Simulation summary

Calculations on ZrNb2N2 (P6_3/mmc, No. 194) with DFT-r2SCAN yield a modulus of elasticity in shear of 111.4 GPa and a Young's modulus E of 292 GPa.
Calculations on BaAgO2 (P4/mmm, No. 123) with DFT-r2SCAN yield a luminous transmittance of a 10 nm thick film of 89 %, an energy width ΔE of the hyperbolic window of 1.77 eV and an average imaginary part of the interband relative permittivity (800–2500 nm) of 0.31.
With DFT-r2SCAN, we obtain for Pd3Ag4Bi (I4/mmm, No. 139) a ⟨q_Bader⟩(Pd) of -0.21 e, a ⟨q_Bader⟩(Ag) of 0.07 e and a ⟨q_Bader⟩(Bi) of 0.37 e.
With r²SCAN+rVV10, we obtain for C5H4O4N2 (P2_1, No. 4) a computed band gap of 2.1 eV.
With DFT-r2SCAN, we obtain for SrLaRu2Si2 (P4mm, No. 99) a ρ of 5.967 g/cc, an average nearest-neighbor distance ⟨d_NN⟩ of 2.653 Å, a lattice parameter a of 4.264 Å, a cell parameter along the c axis of 7.421 Å and a mean distance between the silicon site and the 4 closest atoms of 2.411 Å.
Calculations on InGa2AlP4 (Pm, No. 6) with DFT-r2SCAN yield a mean nearest-neighbour (NN) distance of gallium for a coordination number of 4 of 2.390 Å.
With DFT-HSE06, we obtain for C12H16Cu2N8 (Fdd2, No. 43) a computed direct gap E_g^dir of 4.33 eV and a computed E_g (with SOC) of 4.25 eV.
Calculations on Ca3Rh2Bi4 (C2/m) with r²SCAN+rVV10 yield an intensity reflection coefficient at 450 nm of 42 %, an intensity reflection coefficient at 550 nm of 48 %, an intensity reflection coefficient at 633 nm of 49 % and an intensity reflection coefficient at 650 nm of 49 %.